First-principles data

Ti3O4 (Fmmm) was studied in r²SCAN, where its reflectance at 589 nm equals 80.89 %, its refractive index at 589 nm equals 0.608 and its refractive index at 193 nm equals 2.176.
Ti4TaAl5 (P4/mmm) was studied in SCAN, where its reflectance at 589 nm equals 51.19 %, its refractive index at 589 nm equals 2.952, its extinction coefficient at 589 nm equals 2.928, its refractive index at 193 nm equals 2.000 and its extinction coefficient at 193 nm equals 2.803.
Within r²SCAN, ordered In0.5Ga0.5As0.5Sb0.5 (P2221) is found to have a reflectance at 589 nm of 35.88 %, a refractive index at 589 nm of 3.665, an extinction coefficient at 589 nm of 1.049 and an extinction coefficient at 193 nm of 2.386.
Cu5NiPt4 (P4/mmm) ((001) biaxial strain, ε∥ = +2%, ε⊥ = 0) was studied in PBEsol, where its reflectance at 589 nm equals 62.04 %, its refractive index at 589 nm equals 2.262, its extinction coefficient at 589 nm equals 3.633, its refractive index at 193 nm equals 1.470 and its extinction coefficient at 193 nm equals 1.595.
Ba2Ge3Mg6 (P-62m) was studied in PBEsol, where its reflectance at 589 nm equals 55.27 %, its refractive index at 589 nm equals 3.607, its extinction coefficient at 589 nm equals 3.321, its refractive index at 193 nm equals 0.586 and its extinction coefficient at 193 nm equals 1.614.